DFT results

Formula, Symmetry, Case, expt., Method, Remark, Result
LaN, "Fm-3m, cubic", at the lattice parameters of ThN, -, r²SCAN, -, average nearest-neighbour interatomic distance 2.585 Å; mean bond length between the La site and its 6 nearest neighbours 2.585 Å
La4CuSn8, "Pmm2, orthorhombic", -, -, r²SCAN, -, modulus of elasticity in shear 31.7 GPa; modulus of elasticity in tension 80.2 GPa; Poisson's ratio (μ) 0.27; crystal density 7.04 g/cm³; K 55.0 GPa; universal elastic anisotropy index 1.3
Ca4RuO6, R-3c, -, -, r²SCAN, -, net magnetic moment μ 0.00 Bohr magnetons per atom
Ni5Cu3In4, "P3m1, trigonal", "Sn(In) center (next to 3 Cu, 3 In and 8 Ni), sublattice concentration 1/12", -, PET-OMat-S (machine-learned potential), -, substitution energy E_sub -0.14 eV
Ni2GeSi, P21/m, at 300 K, -, r²SCAN, "metallic, and in good metals electrons carry most of the heat; the lattice part leaves out scattering by electrons, so may be too high", electronic thermal conductivity LσT at 300 K (Wiedemann–Franz) 70 W/m-K; lattice thermal conductivity along the a axis 8.2 W/m-K; b-axis lattice thermal conductivity 7.1 W/m-K; c-axis phonon thermal conductivity k_ph 6.9 W/m-K
BaScIn2, "P4/mmm, tetragonal", -, -, r²SCAN, -, average volume per atom 29.3 A^3/atom
Ba2Ce3O8, "C2/m, monoclinic", -, -, HSE06, -, calculated direct band gap 4.32 eV; calculated band gap including spin-orbit coupling 4.16 eV; calculated min. direct gap (incl. SOC) 4.18 eV
Mn6C2O, "P4_2/mnm, tetragonal", -, -, PBEsol, -, ΔE_f -0.22 eV per atom
MgCd2S2Te, "P3m1, trigonal", -, -, HISS, -, lowest zone-center optical phonon frequency (negative if imaginary) 36.39 cm⁻¹
VNiPt2, P4/mmm, -, -, r²SCAN, -, Ni–Pt nearest-neighbor distance 2.66 Å; V–Pt nearest-neighbor distance 2.66 Å
Ho6FeBi2, "P-62m, hexagonal", -, -, r²SCAN+rVV10, 4f levels left out, density of states at the Fermi level with spin-orbit coupling 0.67 per eV per atom
a-Sc0.6Al0.4O1.5 on a GaN substrate, -, -, -, dielectric-dependent PBE0, a learned potential made the glass, calculated energy gap of the insulator 6.45 eV
Ag(VO)2(PO4)2, "P2_1/c, monoclinic", -, -, r²SCAN+U, -, elastic tensor component C44 51.7 GPa; elastic tensor component C55 30.5 GPa; elastic tensor component C66 32.8 GPa; elastic tensor component C15 -3.5 GPa; elastic tensor component C25 8.4 GPa; elastic tensor component C35 -12.6 GPa
MgSb2, "Immm, orthorhombic", -, -, r²SCAN+rVV10, -, modulus of elasticity in shear 27.3 GPa; modulus of elasticity in tension 70.7 GPa; Poisson's ratio (μ) 0.29; crystal density 5.73 g/cm³; K 57.0 GPa; universal elastic anisotropy index 1.6
Ba2InRuO6, "Fm-3m, cubic", -, -, r²SCAN, -, ΔE_f -2.21 eV per atom
BeZn3Te3S, "R3m, rhombohedral", -, -, TASK, -, reciprocal of the direction-averaged inverse hole effective mass 0.385 mₑ
SrCu2Sb2, "P4/nmm, tetragonal", -, -, r²SCAN, -, interband ε_2 at 3 eV 16; interband ε_2 at 5 eV 6.9
Sc2Pt4GaAl, Amm2, -, -, r²SCAN, -, real relative permittivity (n² − k²) at 633 nm 2.6; imaginary permittivity ε″ at 633 nm 18
Pn-3m Cu2O(111) on Pna21 ZnSiN2(100), -, -, -, r²SCAN+rVV10 with HSE06 band edges, -, valence-band edge of Cu2O above that of ZnSiN2 1.22 eV; conduction-band edge of Cu2O above that of ZnSiN2 -1.71 eV
La2Au3Zn4In, "P-4m2, tetragonal", -, -, r²SCAN, -, mean Bader atomic volume of lanthanum 23.0 Å3; mean Bader atomic volume of gold 26.5 Å3; mean Bader atomic volume of zinc 15.9 Å3; mean Bader atomic volume of indium 22.1 Å3
C26H32N10NiS2, "P-1, triclinic", -, -, r²SCAN+rVV10, -, magnitude of the S quadrupole coupling constant 35.7 MHz; maximum sulfur nuclear quadrupole resonance (NQR) frequency 17.9 MHz
BiOCl/GaTe van der Waals heterostructure, -, -, -, r²SCAN+rVV10 with HSE06 band edges, -, conduction-band edge of BiOCl above that of GaTe -1.16 eV
SiO2, "I-42d, tetragonal", uniaxial [110] strain of +1%, "unstrained SiO2 (amorphous): electronic permittivity = 2.25; unstrained SiO2 (quartz, P3121): refractive index = 1.553 (at 589.3 nm, 293 K)", r²SCAN+D3(BJ), -, lowest zone-center optical phonon frequency (negative if imaginary) 148.8 cm⁻¹; average high-frequency dielectric constant 2.172; long-wavelength refractive index n_∞ averaged over polarisation directions 1.474
LaY5Rh6, "Immm, orthorhombic", -, -, r²SCAN, -, 5d orbital population per La atom (occupied states) 2.3; occupied La 5d band center relative to the Fermi level -2.65 eV; 4f orbital population per La atom (occupied states) 0.2; occupied La 4f band center relative to the Fermi level -2.07 eV; 4d orbital population per Y atom (occupied states) 1.9; occupied Y 4d band center relative to the Fermi level -2.50 eV
TlCuF3, "I4/mcm, tetragonal", -, -, r²SCAN, -, calculated energy gap 1.61 eV
KCuRhF6, "Imma, orthorhombic", -, -, r²SCAN, -, E_hull 21 meV/atom; cohesive energy 3.83 eV per atom; crystal density 3.88 g/cm³
Ru4Si3(001)/SrO(100), -, -, -, r²SCAN+rVV10, this method failed a lab check: work of separation, work of separation 1.12 J m-2
PdNi2Si4, "R-3m, rhombohedral", "Al(Si) center (9-fold site), sublattice concentration 1/16", -, HSE06, -, DOS within ~0.4 eV of E_F 0.223 states/eV per atom
chalcopyrite CuBSe2, I-42d, -, -, r²SCAN, -, elastic tensor component C11 151 GPa; elastic tensor component C12 69.7 GPa; elastic tensor component C13 74.8 GPa; elastic tensor component C33 139 GPa; elastic tensor component C44 69.1 GPa; elastic tensor component C66 73.8 GPa
Sc3Pd2Cu, P4/mmm, -, -, r²SCAN+D3(BJ), -, average volume per atom 17.2 A^3/atom
MgRhBi2, "P-3m1, trigonal", -, -, r²SCAN, -, interband ε_2 at 3 eV 10; interband ε_2 at 5 eV 7.3
Ba2AuP, "R3m, rhombohedral", -, -, r²SCAN+rVV10 and r²SCAN, -, electron–LO-phonon coupling constant α_e 0.646; polaron binding energy for electrons 17 meV; polaron mass for electrons 0.48 mₑ; mean energy of the longitudinal polar phonons 25 meV